compound & symmetry & theory & result \\
\hline
V10Si6N & P-31m & DFT (r2SCAN) & partial DOS of V 3d states at E_F per eV and V atom 1.05; partial DOS of Si 3p states at E_F per eV and Si atom 0.061; partial DOS of N 2p states at E_F per eV and N atom 0.046 \\
Y2ScIn & P4/mmm & DFT (r2SCAN) & partial DOS of Y 4d states at E_F per eV and Y atom 0.74; partial DOS of Sc 3d states at E_F per eV and Sc atom 1.03; partial DOS of In 5s states at E_F per eV and In atom 0.004; partial DOS of In 5p states at E_F per eV and In atom 0.18 \\
Sr3Au2Sn & P4/mmm & DFT (r2SCAN) & partial DOS of Sr 4d states at E_F per eV and Sr atom 0.55; partial DOS of Au 5d states at E_F per eV and Au atom 0.035; partial DOS of Sn 5s states at E_F per eV and Sn atom 0.027; partial DOS of Sn 5p states at E_F per eV and Sn atom 0.48 \\
Sr2MgPt4Sb3 & P-4m2 & DFT (r2SCAN) & partial DOS of Sr 4d states at E_F per eV and Sr atom 0.37; partial DOS of Pt 5d states at E_F per eV and Pt atom 0.31; partial DOS of Sb 5s states at E_F per eV and Sb atom 0.045; partial DOS of Sb 5p states at E_F per eV and Sb atom 0.41 \\
PrMn6Sn6 & Immm & DFT (r2SCAN) & partial DOS of Pr 5d states at E_F per eV and Pr atom 0.70; partial DOS of Mn 3d states at E_F per eV and Mn atom 0.77; partial DOS of Sn 5s states at E_F per eV and Sn atom 0.045; partial DOS of Sn 5p states at E_F per eV and Sn atom 0.27 \\
Cu6Au & R-3m & DFT (r2SCAN) & partial DOS of Cu 3d states at E_F per eV and Cu atom 0.10; partial DOS of Au 5d states at E_F per eV and Au atom 0.088 \\
MgPt & P4/mmm & DFT (r2SCAN) & partial DOS of Pt 5d states at E_F per eV and Pt atom 0.22 \\
La2Pt4Ge3Bi & P-4m2 & DFT (r2SCAN) & partial DOS of Bi 6p states at E_F per eV and Bi atom 0.28 \\
CaPd9Sn2 & P4/mmm & DFT (r2SCAN) & partial DOS of Ca 3d states at E_F per eV and Ca atom 0.19; partial DOS of Pd 4d states at E_F per eV and Pd atom 0.46; partial DOS of Sn 5s states at E_F per eV and Sn atom 0.075; partial DOS of Sn 5p states at E_F per eV and Sn atom 0.16 \\
Nb2MoFe & P4/mmm & DFT (r2SCAN) & partial DOS of Nb 4d states at E_F per eV and Nb atom 0.66; partial DOS of Mo 4d states at E_F per eV and Mo atom 0.51; partial DOS of Fe 3d states at E_F per eV and Fe atom 0.71 \\
ordered Hf0.5Zr0.5PdAgIn & P-4m2 & DFT (r2SCAN) & partial DOS of Hf 5d states at E_F per eV and Hf atom 0.79; partial DOS of Zr 4d states at E_F per eV and Zr atom 0.88; partial DOS of Pd 4d states at E_F per eV and Pd atom 0.16; partial DOS of Ag 4d states at E_F per eV and Ag atom 0.075; partial DOS of In 5s states at E_F per eV and In atom 0.015; partial DOS of In 5p states at E_F per eV and In atom 0.24 \\
Rh2Ir3Pt2 & Cmmm & DFT (r2SCAN) & partial DOS of Rh 4d states at E_F per eV and Rh atom 1.47; partial DOS of Ir 5d states at E_F per eV and Ir atom 0.99; partial DOS of Pt 5d states at E_F per eV and Pt atom 0.82 \\